We ran r²SCAN+U on tetragonal SrCaMn₂O₆ (I4̄2m) and found that its electron mass (in the ab plane) is 0.39 m_e and its electron mass (along c) is 0.73 m_e.
We ran r²SCAN+rVV10 on tetragonal CsPbBrCl₂ (P4/mbm) and found that its electron mass (in the ab plane) is 1.2 m_e and its electron mass (along c) is 0.10 m_e.
We ran DFT (r2SCAN) on tetragonal AgCuIn₂S₄ (I4̄) and found that its electron mass (in the ab plane) is 0.12 m_e and its electron mass (along c) is 0.11 m_e.
When SnP2O6F2 (P-3) is calculated with r²SCAN+rVV10, the electron mass (in the ab plane) is 0.72 m_e and the electron mass (along c) is 0.83 m_e.